Compound, Space group, System, Functional, Result
Zn2WO4, C2/c, (22-1) surface, r2SCAN+U, specific surface energy 0.39 J m⁻²
tetragonal LiGaO2 (lithium metagallate), P41212, -, "a calculation of effective masses (r2SCAN on HSE06's structure, without spin-orbit coupling)", "electron effective mass for density of states calculations 0.42 m_0; m*_DOS,h 5.43 m_0; average hole effective mass 2.63 m_0; minimum energy separation to the next conduction band for states near the CBM 3.15 eV; electron effective mass in the lightest direction 0.41 m_0; effective electron mass mn* in the direction of largest mass 0.46 m_0"
orthorhombic BaB2Se4, Cccm, -, r2SCAN+rVV10, ratio of bulk to shear moduli (K/G) 2.01; P-wave velocity VP 3.74 km s⁻¹; sound velocity vT (shear mode) 2.04 km s⁻¹; average sound velocity 2.28 km s⁻¹; Debye temperature θD 234 K; minimum lattice contribution to the thermal conductivity 0.52 W/(m·K)
trigonal AuMgBi, P3m1, -, HSE06 hybrid DFT, incompressibility 43 GPa
diamond cubic elemental silicon, Fd-3m, Ge–Cu complex (Ge_Si–Cu_i), r2SCAN meta-GGA, association energy (positive = bound) for (Ge_Si-Cu_i)^{+} formed from Ge_Si^{0} + Cu_i^{+} -0.01 eV; association energy (positive = bound) for (Ge_Si-Cu_i)^{0} formed from Ge_Si^{0} + Cu_i^{0} -0.03 eV
triclinic C9H7FO, P-1, -, r2SCAN+rVV10, energy above the hull (EAH) 209 meV atom⁻¹; cohesive energy 5.21 eV per atom; density 1.49 g/cm3
Ba2LuPO6, Fm-3m, +1.6% biaxial strain in the (001) plane, HSE06 hybrid DFT, min. optical phonon freq. at Γ (imag. as negative) 130.6 cm⁻¹
cubic MgPtAgZn, F-43m, -, r2SCAN meta-GGA, spectral position of the reflectivity minimum 420 nm; reflectivity at the dip wavelength 37 %